Calculated properties

According to HSE06 with spin–orbit coupling, conduction-band electrons in Ba₂SrCaSe₄ (P2/m) has a S (900 K, doping 1e+18 cm⁻³) of -635 μV/K, a S (900 K, doping 1e+19 cm⁻³) of -437 μV/K, a S (900 K, doping 1e+20 cm⁻³) of -245 μV/K and a S (900 K, doping 1e+21 cm⁻³) of -90 μV/K.
At the r²SCAN with spin–orbit coupling level, conduction-band electrons in PbTi₃O₇ (P2₁/m) shows a S (900 K, doping 1e+18 cm⁻³) of -796 μV/K, a S (900 K, doping 1e+19 cm⁻³) of -598 μV/K, a S (900 K, doping 1e+20 cm⁻³) of -400 μV/K and a S (900 K, doping 1e+21 cm⁻³) of -203 μV/K.
At the r²SCAN with spin–orbit coupling level, positive charge carriers (holes) in wollastonite (calcium metasilicate) (P1̄) (remark: The holes are so heavy that they may hop rather than move in bands, which the calculation assumes) shows a S (900 K, doping 1e+18 cm⁻³) of 838 μV/K, a S (900 K, doping 1e+19 cm⁻³) of 640 μV/K, a S (900 K, doping 1e+20 cm⁻³) of 441 μV/K and a S (900 K, doping 1e+21 cm⁻³) of 245 μV/K.
According to r²SCAN with spin–orbit coupling, positive charge carriers (holes) in Mg₃Se₂S (Immm) has a S (900 K, doping 1e+18 cm⁻³) of 729 μV/K, a S (900 K, doping 1e+19 cm⁻³) of 531 μV/K, a S (900 K, doping 1e+20 cm⁻³) of 335 μV/K and a S (900 K, doping 1e+21 cm⁻³) of 159 μV/K.